Simulation summary

Formula, Symmetry, Method, Result
TaMnIrZn, I-4m2, r2SCAN meta-GGA, electric field gradient V_zz at Ta -2.85 ×10²¹ V/m²; magnitude of e²qQ/h at the Ta site 219 MHz; highest-frequency Ta NQR line 46.0 MHz; (V_xx − V_yy)/V_zz at the Mn site 0.00
BaPdIn, C2/m, r2SCAN meta-GGA, electric field gradient V_zz at Ba -5.70 ×10²¹ V/m²; (V_xx − V_yy)/V_zz at the Ba site 0.24; magnitude of e²qQ/h at the Ba site 32.6 MHz; highest-frequency Ba NQR line 16.4 MHz; electric field gradient V_zz at Pd 11.8 ×10²¹ V/m²; (V_xx − V_yy)/V_zz at the Pd site 0.12
Y4Pt3Si, Pmm2, r2SCAN meta-GGA, electric field gradient V_zz at Si -1.49 ×10²¹ V/m²; (V_xx − V_yy)/V_zz at the Si site 0.54
BaPd2Ga, P6_3/mmc, r2SCAN meta-GGA, electric field gradient V_zz at Ba -16.5 ×10²¹ V/m²; (V_xx − V_yy)/V_zz at the Ba site 0.00; magnitude of e²qQ/h at the Ba site 94.3 MHz; highest-frequency Ba NQR line 47.1 MHz; electric field gradient V_zz at Pd 8.84 ×10²¹ V/m²; (V_xx − V_yy)/V_zz at the Pd site 0.00
Ag2Au9Ga, P4/mmm, r2SCAN meta-GGA, electric field gradient V_zz at Ga -0.49 ×10²¹ V/m²; (V_xx − V_yy)/V_zz at the Ga site 0.00; magnitude of e²qQ/h at the Ga site 2.04 MHz; highest-frequency Ga NQR line 1.02 MHz
CrTiN2, R-3m, r2SCAN meta-GGA, electric field gradient V_zz at Cr 1.86 ×10²¹ V/m²; (V_xx − V_yy)/V_zz at the Cr site 0.00; magnitude of e²qQ/h at the Cr site 6.76 MHz; highest-frequency Cr NQR line 3.38 MHz; electric field gradient V_zz at Ti 0.13 ×10²¹ V/m²; (V_xx − V_yy)/V_zz at the Ti site 0.00
Hg9O2F14, P-3, r²SCAN+rVV10, electric field gradient V_zz at O -2.71 ×10²¹ V/m²; (V_xx − V_yy)/V_zz at the O site 0.00; magnitude of e²qQ/h at the O site 1.68 MHz; highest-frequency O NQR line 0.503 MHz
Yb5Ni4Ge10, P4/mbm, r2SCAN meta-GGA, electric field gradient V_zz at Ni -3.00 ×10²¹ V/m²; (V_xx − V_yy)/V_zz at the Ni site 0.39; magnitude of e²qQ/h at the Ni site 11.8 MHz; highest-frequency Ni NQR line 6.02 MHz
Ca2BiAs2, P4/mbm, r²SCAN+rVV10, electric field gradient V_zz at Ca 2.32 ×10²¹ V/m²; (V_xx − V_yy)/V_zz at the Ca site 0.53; magnitude of e²qQ/h at the Ca site 2.29 MHz; highest-frequency Ca NQR line 0.476 MHz; electric field gradient V_zz at Bi -59.3 ×10²¹ V/m²; (V_xx − V_yy)/V_zz at the Bi site 0.00
MgTiZnIn, Pmmm, r2SCAN meta-GGA, electric field gradient V_zz at Mg 1.17 ×10²¹ V/m²; (V_xx − V_yy)/V_zz at the Mg site 0.39; magnitude of e²qQ/h at the Mg site 5.62 MHz; highest-frequency Mg NQR line 1.64 MHz; electric field gradient V_zz at Ti -0.62 ×10²¹ V/m²; (V_xx − V_yy)/V_zz at the Ti site 0.97
Ca2BN2H, Pnma, r2SCAN meta-GGA, electric field gradient V_zz at B -3.50 ×10²¹ V/m²; (V_xx − V_yy)/V_zz at the B site 0.01; magnitude of e²qQ/h at the B site 3.43 MHz; highest-frequency B NQR line 1.72 MHz; electric field gradient V_zz at H 0.03 ×10²¹ V/m²; (V_xx − V_yy)/V_zz at the H site 0.90
CaHfIr2Al, I-4m2, r2SCAN meta-GGA, electric field gradient V_zz at Ca 2.62 ×10²¹ V/m²; (V_xx − V_yy)/V_zz at the Ca site 0.00; magnitude of e²qQ/h at the Ca site 2.59 MHz; highest-frequency Ca NQR line 0.555 MHz; (V_xx − V_yy)/V_zz at the Hf site 0.00
RbPaNb2O8, P-3m1, r2SCAN meta-GGA, electric field gradient V_zz at Nb -1.00 ×10²¹ V/m²; (V_xx − V_yy)/V_zz at the Nb site 0.00; magnitude of e²qQ/h at the Nb site 7.76 MHz; highest-frequency Nb NQR line 1.29 MHz
NaAcSe2, R-3m, r²SCAN+rVV10, electric field gradient V_zz at Se -0.46 ×10²¹ V/m²; (V_xx − V_yy)/V_zz at the Se site 0.00
Mn2PdO6, P-31m, r²SCAN+U+rVV10, electric field gradient V_zz at Mn 2.12 ×10²¹ V/m²; (V_xx − V_yy)/V_zz at the Mn site 0.00; magnitude of e²qQ/h at the Mn site 17.0 MHz; highest-frequency Mn NQR line 5.09 MHz; electric field gradient V_zz at O 6.23 ×10²¹ V/m²; (V_xx − V_yy)/V_zz at the O site 0.83
LaRh2Si, Cmcm, r2SCAN meta-GGA, electric field gradient V_zz at La -3.30 ×10²¹ V/m²; (V_xx − V_yy)/V_zz at the La site 0.52; magnitude of e²qQ/h at the La site 16.4 MHz; highest-frequency La NQR line 3.42 MHz; electric field gradient V_zz at Si -1.66 ×10²¹ V/m²; (V_xx − V_yy)/V_zz at the Si site 0.00
Nb2IrTe6, C2/m, r²SCAN+rVV10, electric field gradient V_zz at Nb 6.07 ×10²¹ V/m²; (V_xx − V_yy)/V_zz at the Nb site 0.61; magnitude of e²qQ/h at the Nb site 47.0 MHz; highest-frequency Nb NQR line 7.58 MHz
Y5Rh4Ge10, P4/mbm, r2SCAN meta-GGA, electric field gradient V_zz at Rh -4.03 ×10²¹ V/m²; (V_xx − V_yy)/V_zz at the Rh site 0.65
Ca4AuN2, Cmcm, r2SCAN meta-GGA, electric field gradient V_zz at N 1.05 ×10²¹ V/m²; (V_xx − V_yy)/V_zz at the N site 0.04; magnitude of e²qQ/h at the N site 0.520 MHz; highest-frequency N NQR line 0.395 MHz
Sc6Cu5Ga, Cmmm, r2SCAN meta-GGA, electric field gradient V_zz at Ga -1.13 ×10²¹ V/m²; (V_xx − V_yy)/V_zz at the Ga site 0.43; magnitude of e²qQ/h at the Ga site 4.69 MHz; highest-frequency Ga NQR line 2.42 MHz
RbPbInBr6, P-31c, r²SCAN+rVV10, electric field gradient V_zz at Rb -0.178 ×10²¹ V/m²; (V_xx − V_yy)/V_zz at the Rb site 0.00; magnitude of e²qQ/h at the Rb site 0.575 MHz; highest-frequency Rb NQR line 0.288 MHz; electric field gradient V_zz at Pb 4.69 ×10²¹ V/m²; (V_xx − V_yy)/V_zz at the Pb site 0.00
Zr6O2N, Pnnm, r2SCAN meta-GGA, electric field gradient V_zz at O -0.93 ×10²¹ V/m²; (V_xx − V_yy)/V_zz at the O site 0.14; magnitude of e²qQ/h at the O site 0.574 MHz; highest-frequency O NQR line 0.171 MHz; electric field gradient V_zz at N -0.64 ×10²¹ V/m²; (V_xx − V_yy)/V_zz at the N site 0.52
PbVO3Cl, Pnma, r²SCAN+rVV10, electric field gradient V_zz at Pb -4.95 ×10²¹ V/m²; (V_xx − V_yy)/V_zz at the Pb site 0.25; electric field gradient V_zz at V 2.23 ×10²¹ V/m²; (V_xx − V_yy)/V_zz at the V site 0.27; magnitude of e²qQ/h at the V site 2.80 MHz; highest-frequency V NQR line 0.596 MHz
Mg8Pd2Bi, C2/m, r2SCAN meta-GGA, electric field gradient V_zz at Pd -2.40 ×10²¹ V/m²; (V_xx − V_yy)/V_zz at the Pd site 0.07; magnitude of e²qQ/h at the Pd site 38.3 MHz; highest-frequency Pd NQR line 11.5 MHz; electric field gradient V_zz at Bi -18.1 ×10²¹ V/m²; (V_xx − V_yy)/V_zz at the Bi site 0.64